Computed values

Compound & Symmetry & Theory & Result \\
\hline
MgCd$_{2}$ZnTe$_{4}$ & P$\bar{4}$2m, tetragonal & PBEsol & unit-cell volume (8 atoms) 258.8 Å³ \\
Fe$_{8}$AuB$_{8}$ & Pmmn, orthorhombic & r2SCAN & unit cell volume (Z = 2) 293.8 Å³ \\
GaAl$_{4}$P$_{3}$As$_{2}$ & R3m, rhombohedral & LDA & cell volume V (hexagonal axes, 30 atoms) 629.7 Å³; volume per atom 20.99 Å³ \\
Ir8Ni & I4/mmm & r2SCAN & cell volume V 251.3 Å³; number of formula units Z 2 \\
Na$_{2}$CrNpO$_{6}$ & P2$_{1}$/c, monoclinic & r2SCAN & unit cell volume (Z = 2) 233.0 Å³; volume per atom 11.65 Å³ \\
Li$_{4}$CaW$_{3}$O$_{12}$ & P2/c, monoclinic & r2SCAN & volume of the conventional unit cell (40 atoms) 434.0 Å³ \\
Li$_{3}$Sc$_{3}$Nb$_{2}$C$_{4}$ & P$\bar{3}$m1, trigonal & r2SCAN & conventional cell volume (12 atoms) 188.5 Å³ \\
Zr2SnSiTe2 & P-4m2 & r2SCAN & cell volume 136.7 Å³; number of formula units Z 1 \\
CaY$_{2}$Zn$_{2}$Au & I4mm, tetragonal & r²SCAN+D3(BJ)-ATM & cell volume V (24 atoms) 548.8 Å³ \\
Rb2PtS2 & Immm & r²SCAN+rVV10 & unit cell volume (Z = 2) 257.8 Å³; volume per atom 25.78 Å³ \\
Cu(O$_{2}$)F$_{3}$ & P2/m, monoclinic & r²SCAN+rVV10 & unit cell volume (Z = 1) 72.12 Å³ \\
Ga$_{4}$Al$_{2}$PSb$_{5}$ & P3m1, trigonal & OFR2 & volume of the conventional unit cell 324.4 Å³; number of formula units Z 1 \\